DFT results

Compound & Symmetry & Case & Theory & Remark & Result \\
\hline
LuEuSi$_{4}$N$_{7}$ & No. 186 & - & r2SCAN & - & electron density of states mass 0.48 m_e; effective density of conduction states at 300 K 8.4e+18 per cm³; distance to the next conduction band of its spin 0.00 eV; distance to the conduction bottom of the other spin 0.25 eV; hole mass 15 m_e; hole density of states mass 11 m_e \\
orthorhombic magnesium silicon nitride & - & magnesium 2p3/2 core state & HSE06 & - & binding energy from the valence band top 47.59 eV \\
fergusonite-type calcium molybdate & - & Re$_{\mathrm{Mo}}$, 1 in 4 & r2SCAN & - & substitution energy 2.37 eV \\
intermetallic Ru$_{2}$MoGa & No. 225 & double counting: fixed, bands: r2scan, kelvin: 600 & r2SCAN+DMFT at 600 K with a fixed double counting & - & magnetic ions' share of the states at the poorer edge of the gap by DMFT, taken as 0 if there is no gap or a wide band sets it 0.00 % \\
Sn$_{3}$P$_{4}$O$_{14}$ & No. 14 & - & r2SCAN shifted to the HSE06 gap & - & refractive index at 589 nm (at 22° from c) 1.76; refractive index at 589 nm (along b) 1.76; refractive index at 589 nm (at 39° from a) 1.77 \\
intermetallic Sm$_{4}$Pt$_{3}$Zn & No. 25 & - & r2SCAN & - & shear modulus 26 GPa; Young's modulus 71 GPa \\
wurtzite manganese(II) oxide & No. 186 & - & r2SCAN+U & - & isochoric specific heat at 298 K 0.578 J/(g K) \\
zinc niobium telluride (ZnNb$_{6}$Te$_{8}$) & No. 147 & - & r2SCAN & - & interband ε2 (0.5 eV) 6.9; interband ε2 (0.75 eV) 5.2; interband ε2 (1 eV) 8.9; interband ε2 (1.25 eV) 17; interband ε2 (1.5 eV) 14; interband ε2 (2 eV) 19 \\
Fm-3m Al(111) on Fm-3m K2Te(111) & - & - & r2SCAN+rVV10 & this method failed a lab check: work of separation & work of separation 0.341 J/m² \\
AlIn$_{3}$P$_{2}$Sb$_{2}$ & No. 35 & - & r2SCAN & without LO-TO splitting & highest zone-center phonon frequency 362 cm-1 \\
neodymium titanium germanide (NdTiGe) & No. 129 & - & r2SCAN & - & colour CIELAB (L*) 74; colour CIELAB (a*) -3; colour CIELAB (b*) 3; colour CIELAB (C*) 4 \\
scandium silver carbide (Sc$_{2}$AgC) & No. 166 & - & r2SCAN & - & shear modulus 39.2 GPa; Young's modulus 102 GPa; Poisson ratio 0.31; density 5.06 g/cm³; hydrostatic bulk modulus 86.4 GPa; universal anisotropy index 1.4 \\